Computed values

[HSE06 with spin–orbit coupling] C14H16N2O8Zn (space group P-1), electrons: thermoelectric power (TEP) at 300 K with doping of 1e+18 per cubic centimetre = -618 μV K⁻¹, thermoelectric power (TEP) at 300 K with doping of 1e+19 per cubic centimetre = -420 μV K⁻¹, thermoelectric power (TEP) at 300 K with doping of 1e+20 per cubic centimetre = -224 μV K⁻¹, thermoelectric power (TEP) at 300 K with doping of 1e+21 per cubic centimetre = -48 μV K⁻¹
[r²SCAN+rVV10] Tl5USe5 (space group C2/m): mean atoms-in-molecules (AIM) basin volume for Tl = 33.3 Å^3, mean atoms-in-molecules (AIM) basin volume for U = 20.5 Å^3, mean atoms-in-molecules (AIM) basin volume for Se = 32.1 Å^3
[HSE06] Hf3Sb (space group Pm-3n), on the lattice of Ti3Sb: lowest zone-center optical phonon frequency (negative if imaginary) = 105.1 1/cm
[r²SCAN] La2Cu2O2TeS (space group P4mm): max. polar LO freq. = 536 1/cm
[r²SCAN's bands fitted to HSE06's (with spin-orbit coupling)] α-germanium selenide, temperature: 300, bands: hse06, carriers: holes, doping: 19: bandgap of the input band structure (HSE06 with SOC) = 1.36 eV
[MACE-MPA-0 (machine-learned potential)] HgGeSb2 (space group I-42d), (110) surface, 9.0 Å film: surface formation energy = 0.26 J/m²
[r²SCAN+U] Na2YMnO4 (space group C2/c): effective hole mass 17° away from the [101] direction = 4.3 m_0, effective hole mass 7° away from the [10−1] direction = 13 m_0, hole effective mass along b = 18 m_0
[harmonic phonons in HSE06 (as a correction to r²SCAN's)] KCuS2 (space group C2/c) (remark: relaxed again to an a axis 19% longer than its try's): highest Γ-point phonon frequency without LO-TO splitting (HSE06) = 468 1/cm, largest imaginary phonon frequency (HSE06, given as negative, 0 if none) = -27 1/cm, lowest HSE06 optical phonon frequency at Γ (negative if imaginary) = -16 1/cm, lowest phonon frequency at cell-doubling wavevectors (HSE06, negative if imaginary) = -27 1/cm, phonon ω_max (HSE06) = 468 1/cm
[HSE06] ScAl4N5 (space group R3m): average volume per atom = 11.2 Å^3/atom
[HSE06] POCl2F (space group P21/c): calculated direct gap E_g^dir = 6.98 eV, calculated band gap including spin-orbit coupling = 6.89 eV
[r²SCAN+U shifted to the HSE06 gap] Mn2O3 (manganese(III) oxide) (space group P-1): refractive index at 589 nm for light polarized at 44° to a = 2.50, principal refractive index at 589 nm (axis inclined 32° to c) = 2.60, index of refraction at 46° to the b-axis for a wavelength of 589 nm = 2.65
[HSE06] Rb2PuCl5 (space group Pnma), (100) surface, ending in Cl over Cl and 2 Rb, from the bulk band edges: surface electron affinity χ = 2.56 eV